Simulation summary

formula, symmetry, case, measured, theory, remark, result
Li3CaCuTe3, "I-4m2, #119", -, -, r2SCAN+rVV10, -, ρ 4.60 g/cc; decomposition energy (negative if stable) 48 meV/atom; energy of cohesion 3.45 eV/atom
Hf2NbRh5, "Pbam, #55", -, -, DFT (r2SCAN), -, ε1 at 633 nm 6.3; imaginary part of the dielectric constant at a wavelength of 633 nm 24
PtZn3, "P-6m2, #187", -, -, optB88-vdW, -, lowest Γ-point phonon frequency excluding acoustic modes (imaginary reported as negative) 64.05 cm⁻¹
Cu2GaAlTe4, "I-4, #82", -, -, MACE-MPA-0 (machine-learned potential), -, second-order elastic constant C44 30.83 GPa; Poisson's ratio (Voigt–Reuss–Hill average) 0.298; longitudinal wave velocity of the polycrystalline aggregate 3.838 km s⁻¹; transverse acoustic velocity vT in polycrystalline form 2.057 km s⁻¹; θD from the mean sound velocity 224.3 K
Yb(OH)3, "R-3, #148", -, -, DFT (r2SCAN), -, per-atom electron population of the occupied H(1s) states 0.3; mean energy of the filled hydrogen 1s states measured from the valence band edge -5.65 eV
Ge3SeS2, P21/m, "Ge vacancy, site 2e at 0.26 0.25 0.49, in the growth that favours it most", -, r2SCAN+rVV10 with HSE06 band edges, -, energy of defect formation with the Fermi level at the gap centre -0.52 eV
Cs2Zn2O3, "C2/m, #12", -, -, r2SCAN shifted to the HSE06 gap, -, long-wavelength index of refraction 1.89; optical dielectric constant 3.58; refractive index at 589 nm 1.94; long-wavelength birefringence 0.050; birefringence (λ = 589 nm) 0.062; Abbe no. 22
IrIn2, "Fm-3m, #225", -, -, DFT (r2SCAN), -, ρ 10.90 g/cc; avg. NN distance rNN 2.754 angstrom; unit-cell edge length a 6.359 angstrom; average of the 4 shortest interatomic distances from the In site 2.754 angstrom
Ca3AuGa3Ge2, P-62m, -, -, DFT (r2SCAN), -, DOS at EF with SOC 0.17 per eV per atom
C2H4CdN8O2, "P-1, #2", "v_N, 2i site, fractional coordinates 0.24, 0.89, 1.0, in equilibrium with the competing phases the host would decompose into", -, r2SCAN+rVV10 with HSE06 band edges, -, energy of defect formation with the Fermi level at the gap centre 3.02 eV
Sc2Si4O11, "P-1, #2", -, -, rev-vdW-DF2, -, average electron effective mass 1.24 m_e
MgGa, "C2/m, #12", -, MgGa (I41/a): formation enthalpy = -26 kJ/mol (referred to solid Mg and solid Ga), DFT-LDA, doubtful: it includes the strain energy of another functional's geometry, heat of formation -0.12 eV/atom
Ti4GaC3, P63/mmc, -, -, DFT (r2SCAN), -, rms atomic displacement of titanium per Cartesian direction at 0 K 0.036 angstrom; rms atomic displacement of gallium per Cartesian direction at 0 K 0.046 angstrom; rms atomic displacement of carbon per Cartesian direction at 0 K 0.050 angstrom
film of B2 YAg(110) on cubic TiPtGe(110), -, -, -, r2SCAN+rVV10 with HSE06 band edges, this method failed a lab check: a barrier's change between two metals on one substrate, Schottky barrier to the conduction band 0.985 eV; Schottky barrier to the valence band 0.519 eV
HfSe2/GaSe bilayer, -, -, -, HSE06 with r2SCAN's spin-orbit shift, -, calculated band gap Eg of the bottom layer 2.983 eV; calculated band gap Eg of the top layer 1.132 eV
LaCuO3, Ama2, -, -, DFT (r2SCAN), -, rms atomic displacement of lanthanum per Cartesian direction at 298 K 0.068 angstrom; rms atomic displacement of copper per Cartesian direction at 298 K 0.068 angstrom; rms atomic displacement of oxygen per Cartesian direction at 298 K 0.084 angstrom
KTl2Zn2F7, "I4/mmm, #139", -, -, DFT (r2SCAN), -, per-atom electron population of the occupied K(3p) states 6.0; mean energy of the filled potassium 3p states measured from the valence band edge -10.90 eV; per-atom electron population of the occupied Tl(6s) states 1.8; mean energy of the filled thallium 6s states measured from the valence band edge -2.20 eV; per-atom electron population of the occupied Tl(6p) states 0.5; mean energy of the filled thallium 6p states measured from the valence band edge -3.08 eV
antifluorite Be2C, -, Al_C, -, r2SCAN with HSE06 band edges, further charges may be stable, PL band width W(300 K) for hole capture by the -1 state 0.48 eV
C18H36Cl4N8O6Pt, "P-1, #2", -, -, r2SCAN+rVV10, -, energy above hull (E_hull) 299 meV/atom; energy of cohesion 4.23 eV/atom; ρ 1.85 g/cc; DFT+SOC formation energy -0.263 eV/atom
Hf3C2, "R-3m, #166", -, -, DFT (r2SCAN), -, heat of formation -0.90 eV/atom
Co3Ni2Rh, "Fddd, #70", -, -, r2SCAN with spin–orbit coupling, -, orbital moment μL of Ni for b-axis magnetisation 0.038 Bohr magnetons; mL(Ni) with spins along the c direction 0.045 Bohr magnetons
RhO(OH), Pmn21, -, -, DFT (r2SCAN), -, valence-band separation Ev1 − Ev2 0.00 eV
La2S3, "C2/c, #15", -, "La2S3 (γ, Th3P4-defect structure, I-43d): thermal conductivity = 2.3 W/(m K)", DFT (r2SCAN), -, lowest Γ-point phonon frequency excluding acoustic modes (imaginary reported as negative) 60.01 cm⁻¹; mean phonon thermal conductivity κph at a temperature of 300 K 2.026 W/m-K; Tr(κL)/3 at 300 K with zero isotopic mass variance 2.031 W/m-K
α-quartz SiO2, "P3221, #154", N_O-As_Si complex, -, DFT (r2SCAN), the host may rearrange around As_Si–N_O(-2), (−2/0) level relative to the valence band maximum 5.07 eV